{"formula": "AgHg₂AlS₄", "sg": "I-42m", "case": "holes", "xc": "r2SCAN + SOC", "remark": "The undoped crystal's own electrons and holes change the coefficient by 10 μV/K or more up to 10¹⁹ per cm³ at 900 K, and the second set's often at heavier doping and lower temperature too. Those values, of which some even have their sign reversed, hang on the gap, and on giving electrons and holes the same relaxation time. r2SCAN usually makes a gap too narrow. HSE06 gives these bands a gap of 1.55 eV", "Seebeck coefficient at 900 K and a carrier concentration of 1e+18 cm⁻³ [μV/K]": -107, "Seebeck coefficient at 900 K and a carrier concentration of 1e+19 cm⁻³ [μV/K]": 572, "Seebeck coefficient at 900 K and a carrier concentration of 1e+20 cm⁻³ [μV/K]": 413, "Seebeck coefficient at 900 K and a carrier concentration of 1e+21 cm⁻³ [μV/K]": 215}